Compound & Symmetry & Theory & Result \\
\hline
C5H4N2O4Zn & P21/c & r²SCAN+rVV10 & electron mass (along c) 5.9 m_e \\
UO5Se & P2_1/m, No. 11 & r²SCAN+rVV10 & electron mass (along a) 20 m_e; electron mass (along b) 43 m_e \\
Pa2MnCuO8 & P1, No. 1 & r²SCAN & electron mass (at 6° from [1−10]) 4.3 m_e; electron mass (at 12° from c) 10 m_e; electron mass (at 16° from [111]) 36 m_e \\
TlSrSbI6 & P312 & r²SCAN+rVV10 & electron mass (in the ab plane) 0.89 m_e; electron mass (along c) 0.47 m_e \\
CaMn3(P2O7)2 & P21/c & r²SCAN+U & electron mass (at 10° from the normal to the bc plane) 0.49 m_e; electron mass (at 10° from c) 0.52 m_e; electron mass (along b) 0.54 m_e \\
Co4TeO8 & P-1, No. 2 & r²SCAN+U & electron mass (at 10° from a) 1.7 m_e; electron mass (at 24° from [01−1]) 3.6 m_e; electron mass (at 12° from [111]) 11 m_e \\
BaSeF6 & R-3m, No. 166 & r²SCAN & electron mass (in the ab plane) 2.4 m_e; electron mass (along c) 1.2 m_e \\
trigonal Se & P3_121, No. 152 & r²SCAN+rVV10 & electron mass (in the ab plane) 0.33 m_e; electron mass (along c) 0.15 m_e \\
Sr3TeO4Br2 & Amm2 & r²SCAN & electron mass (along b) 0.69 m_e; electron mass (along a) 0.82 m_e; electron mass (along c) 5.9 m_e \\
P2O3F4 & Pcca, No. 54 & r²SCAN+rVV10 & electron mass (along a) 0.61 m_e; electron mass (along c) 0.62 m_e; electron mass (along b) 0.65 m_e \\
CsNiCl3 & P63/mmc & r²SCAN+U+rVV10 & electron mass (in the ab plane) 11 m_e; electron mass (along c) 24 m_e \\
Cs2SeCl4 & I4/mmm, No. 139 & r²SCAN+rVV10 & electron mass (in the ab plane) 0.69 m_e \\
C22H28CoN2O10 & P-1, No. 2 & r²SCAN+rVV10 & electron mass (along c) 3.5 m_e; electron mass (at 15° from b) 14 m_e \\
Ca3Ge2As4 & P2_1/c, No. 14 & r²SCAN & electron mass (at 13° from the normal to the bc plane) 0.33 m_e; electron mass (at 13° from c) 0.71 m_e; electron mass (along b) 1.9 m_e \\
Cu2Ge3O8 & C2/m, No. 12 & r²SCAN & electron mass (along b) 31 m_e; electron mass (at 28° from the normal to the bc plane) 33 m_e \\
Ba3SrSi2O8 & P-3m1 & r²SCAN & electron mass (in the ab plane) 0.94 m_e; electron mass (along c) 1.1 m_e \\